First-principles data

DFT (PBEsol) run on ordered Cd0.625Zn0.375Se0.25Te0.75 (R3m), V_Cd^× (site 4 of 5), supercell of 48 atoms (remark: doubtful: the moment doesn't fit the electron count, so bands are partly filled on this k-mesh) finished: total magnetization of the cell = 0.732 μ_B, largest local spin magnetic moment μ_spin = 0.070 μ_B
DFT (r2SCAN) run on erbium nickel silicide (ErNi5Si3) (Pnma) finished: PDOS(EF) of erbium 5d orbitals per eV per atom of Er = 0.51, PDOS(EF) of nickel 3d orbitals per eV per atom of Ni = 0.43, PDOS(EF) of silicon 3p orbitals per eV per atom of Si = 0.29
r2SCAN+U+rVV10 run on Ta2VF12 (P-1), (011) surface, ending in F over F and F finished: surface formation energy = 0.45 J m-2
hybrid DFT (HSE06) run on defect chalcopyrite zinc gallium selenide, V_Ga, site multiplicity 2, Wyckoff letter b, coordinates 0, 0, 0.5 (remark: further charges may be stable) finished: double acceptor level (-2/-1) above Ev = 1.32 eV, double acceptor level (-2/-1) below Ec = 1.19 eV, triple acceptor level (-3/-2) above Ev = 1.70 eV, triple acceptor level (-3/-2) below Ec = 0.82 eV
hybrid DFT (HSE06) run on rutile magnesium fluoride, F_i finished: donor level (0/+1) above Ev = 0.46 eV, donor level (0/+1) below Ec = 9.01 eV, acceptor level (-1/0) above Ev = 3.05 eV, acceptor level (-1/0) below Ec = 6.43 eV
DFT (r2SCAN) run on lanthanum palladium fluoride (LaPdF6) (P-1) finished: energy above hull (E_hull) = 75 meV atom⁻¹, cohesive energy = 4.58 eV atom⁻¹, ρ_calc = 5.50 g/cc
DFT (r2SCAN) run on Zr-Co-Sn compound ZrCo2Sn2 (Pmmn) finished: resistivity–mean free path product along the worst axis = 299 ×10⁻¹⁶ Ω m²
DFT (r2SCAN) run on Cu2SO4 (C2/c) finished: electron DOS mass mde = 0.83 m0, effective density of states in the conduction band at room temperature = 1.9e+19 cm^-3, energy offset of the second conduction band from the first = 1.65 eV, mh* = 3.9 m0, m*_DOS,h = 5.8 m0, effective DOS Nv (T = 300 K) = 3.5e+20 cm^-3
DFT (r2SCAN) run on Hf2TlC MAX phase finished: pressure shift rate of the highest-frequency vibrational mode = 4.6 cm-1/GPa, Gruneisen parameter of the highest phonon mode = 1.06, minimum phonon Gruneisen parameter with a low-frequency cutoff of 50 cm-1 = 1.06, incompressibility = 137 GPa
DFT (r2SCAN) run on barium dysprosium ruthenium oxide (Ba3DyRu2O9) (P63/mmc) finished: elastic tensor component C11 = 217 GPa, elastic tensor component C12 = 81.4 GPa, elastic tensor component C13 = 91.7 GPa, elastic tensor component C33 = 229 GPa, elastic tensor component C44 = 43.7 GPa
DD-RSH-CAM run on LaAg3P2S8 (C2/c), V_S, 8f lattice site located at 0.13, 0.05, 0.02 finished: double donor level (+1/+2) above Ev = 0.67 eV, double donor level (+1/+2) below Ec = 2.99 eV, donor level (0/+1) above Ev = 0.88 eV, donor level (0/+1) below Ec = 2.78 eV
r2SCAN with HSE06 band edges run on scheelite-type rubidium periodate, Cl_O finished: number of unpaired electrons in the +1 charge state = 0.00, number of unpaired electrons in the 0 charge state = 1, number of unpaired electrons in the -1 charge state = 0.00
r2SCAN shifted to the HSE06 gap run on clinopyroxene calcium magnesium metasilicate finished: refractive index at 589 nm in a direction 35° from the a axis = 1.66, refractive index at 589 nm for light polarized along b = 1.67, RI at 589 nm (51° from the c axis) = 1.69 [measured: refractive index 1.65 (diopside, at 589 nm, single value listed)]
PBEsol+DMFT run on Ti-Pd-Cd compound TiPd2Cd (P4/mmm) finished: largest paramagnetic-state d-shell local moment at long times = 0.559 μ_B, highest instantaneous on-site magnetic moment of the d electrons = 1.726 μ_B, quasiparticle mass enhancement = 1.417
hybrid DFT (HSE06) run on ZnO (zinc oxide), nearest-neighbor V_Zn–V_O pair finished: total magnetisation (charge state +2) = 2 μ_B, total magnetisation (charge state +1) = 1 μ_B, total magnetisation (charge state 0) = 0 μ_B
HSEsol run on RbClO3 (rubidium chlorate) (R3m) finished: lattice parameter a = 6.017 Å, unit-cell parameter c = 8.191 Å [measured: a = 6.09, c = 8.13 Å (G0_7 type)]